First-principles data

- BaBiO2Cl (Cmcm, #63): r2SCAN+rVV10, averaged at 300 K ⟨m_h*⟩ 2.76 m₀